Simulation summary

Ba3ScIrO6 (R-3c) by DFT (r2SCAN) -> electronic permittivity 4.92, ionic permittivity 10.3, refractive index 2.22, birefringence 0.200, reflectance below the gap 0.143, electronic polarisability 23.0 Å³ per formula unit
Ga2Si2O7 (C2/c) by DFT (r2SCAN) -> volume 11.0 Å³ per atom
lanthanum yttrium sulfide (P2_1/m), (100) face, S termination above Y (out of YS), S (out of YS) and LaS, from the bulk band edges by DFT (r2SCAN) -> surface electron affinity 4.37 eV
Cs3VO(CO3)(O2)2 (Cm) by DFT (r2SCAN) -> strongest infrared line 1567 cm-1, strongest infrared line's intensity 1615 km/mol, total infrared intensity 4922 km/mol, highest polar longitudinal frequency 1607 cm-1